Simulation summary

Calculations on monoclinic SrN6 [P21/m, monoclinic] (+1% strain applied along the [100] axis) with r2SCAN yield a median energy of the optical transitions of 6.170 eV, an energy relative to the unstrained cell of 0.227 meV/atom and a uniaxial stress, positive in tension of 0.713 GPa.
With PBEsol, we obtain for Hf3RuCN3 [Pm-3m] a volume of 11.2 Å³/atom.
Calculations on trigonal ZrTi3O2S2 [P3m1, trigonal] with SevenNet-0 (machine-learned potential) (remark: doubtful: it relaxed to a cell whose proportions differ from the given one's by over 8%) yield an energy of formation of -1.80 eV/atom.
Calculations on Ruddlesden-Popper Ba3Zr2S7 [P42/mnm, tetragonal] with DD-r2SCANH with spin-orbit coupling yield an excess of the least direct gap over the band gap by DD-r2SCANH of 0.06 eV.
Calculations on Pna21 ZnSiN2(010) on Ibam Ba2ZnSb2(010) with r2SCAN+rVV10 yield a work of separation of 1.11 J/m², a shortest distance across of 2.73 Å and an interface dipole of 1.84 eV.
With LDA, we obtain for MoSi2-type Ti2Pd (-1.5% strain applied along the [100] axis) a density of states within about 0.2 eV of the Fermi level of 0.631 states/eV per atom, a mean Fermi velocity of 4.069 10⁵ m/s, an energy relative to the unstrained cell of 1.915 meV/atom and a uniaxial stress, positive in tension of -2.468 GPa.
With r2SCAN+rVV10, we obtain for ZrSiS(001) [P4/nmm] with a NdPt2(100) [Fd-3m] overlayer a shortest distance across of 2.39 Å.
With PBEsol, we obtain for rhombohedral Mg5Zn2Se3Te4 [R3m, rhombohedral] an energy of formation of -0.84 eV/atom.
Calculations on rhombohedral K4Ce3MnSe8 [R-3m, rhombohedral] with r2SCAN+rVV10 yield a plasma frequency of 0.10 eV, a rms Fermi velocity of 0.09 ×10⁵ m/s, a resistivity times mean free path of 566 ×10⁻¹⁶ Ω m², a lowest plasma frequency of 0.02 eV, a highest plasma frequency of 0.13 eV and a resistivity times mean free path along best axis of 383 ×10⁻¹⁶ Ω m².
Calculations on Sc2O2S(0001) [P63/mmc] with a ThO2(111) [Fm-3m] overlayer with r2SCAN+rVV10 yield a work of separation of 0.98 J/m², a shortest distance across of 1.97 Å and an interface dipole of -0.58 eV.
Calculations on monoclinic KLaSiSe4 [P21, monoclinic] with HSE06 yield a calculated least direct gap of 3.13 eV and a calculated band gap with spin-orbit coupling of 2.94 eV.
Calculations on orthorhombic Ca2Al2O5 [Fmmm, orthorhombic] with r2SCAN yield a highest phonon frequency of 905 cm-1, a highest longitudinal phonon frequency at gamma of 905 cm-1, a mean phonon frequency of 403 cm-1, a Debye temperature of the mean phonon frequency of 773 K, a widest phonon gap of 0 cm-1 and a zero point energy of 74.9 meV/atom.
With r2SCAN+rVV10 shifted to the HSE06 gap, we obtain for tetragonal Ga2BiP [I-42d, tetragonal] a refractive index at long wavelengths of 3.87, an electronic permittivity of 15.0, a refractive index at 589 nm of 5.16, a birefringence at long wavelengths of 0.018, a birefringence at 589 nm of 0.309 and an onset of direct absorption at 1 per μm of 0.76 eV.
With r2SCAN + spin-orbit coupling, we obtain for rhombohedral In2GaCrO6 [R3, rhombohedral] a magnetic anisotropy constant of 0.017 MJ/m³, a magnetic anisotropy energy of 0.012 meV per magnetic atom and a spin magnetisation of 0.32 T.
With r2SCAN, we obtain for the (201) surface plane of tetragonal Nb3Si2 [P4/mbm, tetragonal] (outermost layer Si, subsurface Nb) a surface energy of 2.18 J/m2.
With TASK, we obtain for hexagonal SrMgPH [P-6m2, hexagonal] (remark: doubtful: the cell's symmetry or starting geometry may have kept it from a lower structure) a mean electron mass of 0.36 m_e.
Calculations on the 119Sn Mössbauer spectrum of orthorhombic InSnF5 [Immm, orthorhombic] with r2SCAN yield an isomer shift against CaSnO3 or SnO2 (Sn) of 4.53 mm/s, a quadrupole splitting (Sn) of 0.85 mm/s, a field gradient Vzz (Sn) of 8.97 ×10²¹ V/m² and a field gradient's asymmetry (Sn) of 0.97.
With r2SCAN, we obtain for tetragonal CaMo2Si2C [P4/mmm, tetragonal] a unscreened plasma energy of free electrons of 3.67 eV, a least unscreened plasma energy over polarisations of 2.65 eV, a lowest plasmon of 18.56 eV, a plasmonic quality −ε1/ε2 at 633 nm of 0.03, a sunlight absorbed by an opaque piece of 46 % and a daylight through a 10 nm film of 23 %.
Calculations on orthorhombic Mg2Zn5 [Ibam, orthorhombic] with r2SCAN yield a field gradient Vzz (Mg) of 0.92 ×10²¹ V/m², a field gradient's asymmetry (Mg) of 0.98, a quadrupole coupling size (Mg) of 4.41 MHz and a highest NQR line (Mg) of 1.17 MHz.
Calculations on a N-on-O substitution in monoclinic BaPd(SO4)2 [C2/m, monoclinic] (8j site at (0.0, 0.26, 0.31)) with r2SCAN with HSE06 band edges yield an emission width at 300 K (hole capture at charge -1) of 0.66 eV.
With r2SCAN, we obtain for Hf3Pd2Si3 [Cmcm] a states at the Fermi level of 0.34 per eV per atom.
Calculations on TiMo3S7Se [Pm] with vdW-DF-cx yield a density of states within about 0.4 eV of the Fermi level of 0.325 states/eV per atom.
Calculations on tetragonal Rh5IrPt4 [P4/mmm, tetragonal] with r2SCAN yield a nearest neighbours (Rh–Ir) of 2.67 Å, a nearest neighbours (Pt–Pt) of 2.73 Å and a nearest neighbours (Rh–Rh) of 2.73 Å.
With r2SCAN+rVV10, we obtain for monoclinic C15H16N4O2 [Cc, monoclinic] a nearest neighbours (H–N) of 1.02 Å, a nearest neighbours (C–H) of 1.08 Å, a nearest neighbours (C–O) of 1.24 Å and a nearest neighbours (C–N) of 1.33 Å.